ScAl(BO₃)₂ (R3̄) | PET-OMAD, quasi-harmonic to first order (on a structure that the potential relaxed and DFT didn't) | αL (directional avg., 300 K, ML potential): 4.6 ppm/K | mean linear thermal expansion coefficient from 300 to 1000 K predicted by a machine-learning potential: 6.2 ppm/K | Grüneisen parameter γ at 300 K (MLIP): 0.86 | axial thermal expansivity along a at T = 300 K using a machine-learned force field: 5.0 ppm/K | αb (300 K, MLIP): 5.0 ppm/K | αc (300 K, MLIP): 3.8 ppm/K